orthorhombic Nb2ScYSi2 in Ima2
functional: SevenNet-0 (machine-learned potential)
energy of formation: -0.6 eV per atom

tetragonal Ga6Mg in P4/mmm
functional: r2SCAN
interband ε2 (3 eV): 9.0
interband ε2 (5 eV): 2.1